Simulation summary

r2SCAN gives Yb3Ga5O12 garnet (600 K) a heat capacity at constant volume (C_v) of 3.39 MJ/(m³ K) and a percentage ratio of third-order to harmonic forces under classical thermal sampling of 21.
r2SCAN+rVV10 predicts that CaMn8S16 (P-3m1, trigonal) (300 K) (remark: metallic, and in good metals electrons carry most of the heat; the lattice part leaves out scattering by electrons, so may be too high) has a κ_lat of 6.8 W m-1 K-1, a lattice thermal conductivity without isotope scattering of 7.0 W m-1 K-1, a κ_lat (grain size 100 nm) of 4.9 W m-1 K-1, a thermal diffusivity of the lattice of 3.5 mm²/s, a heat capacity at constant volume (C_v) of 1.93 MJ/(m³ K) and a heat-capacity-weighted anharmonic linewidth (% of frequency) of 1.0.
r2SCAN with spin–orbit coupling gives chalcopyrite MgSnSb2 (remark: The undoped crystal's own electrons and holes change the coefficient by 10 μV/K or more up to 10¹⁹ per cm³ at 900 K, and the second set's often at heavier doping and lower temperature too. Those values hang on the gap, and on giving electrons and holes the same relaxation time. r2SCAN usually makes a gap too narrow. HSE06 gives these bands a gap of 0.85 eV) an undoped Seebeck coefficient at 600 K in the density-of-states scattering model of -452 uV/K and an undoped Seebeck coefficient at 900 K in the density-of-states scattering model of -231 uV/K.
r2SCAN gives LaYNi4In2 (Pmm2, orthorhombic) a Ni 3d PDOS per atom integrated over occupied states of 8.9, a normalized first moment of the occupied Ni 3d projected density of states about E_F of -1.80 eV, an In 5s PDOS per atom integrated over occupied states of 1.2, a normalized first moment of the occupied In 5s projected density of states about E_F of -6.01 eV, an In 5p PDOS per atom integrated over occupied states of 2.3 and a normalized first moment of the occupied In 5p projected density of states about E_F of -2.62 eV.
HSE06 gives FeIr2Al3 (P4/mmm, tetragonal) a computed energy band gap of 0.00 eV.
r2SCAN+U gives HgSc8Cr8F48 (F-43m, cubic) an average volume per atom of 14.9 Å3/atom.
r2SCAN predicts that Fe4CoNi (P3m1, trigonal) has a K_0 of 188 GPa.
r2SCANh predicts that alpha-bismuth tetratitanate has a formation enthalpy of -2.77 eV atom⁻¹.